Calculated properties

cubic Laves phase LuAl2 (Fd-3m), (100) surface, ending in half a plane of Lu over 2 Al by r²SCAN => mean tensile surface stress (τ11 + τ22)/2 1.1 N/m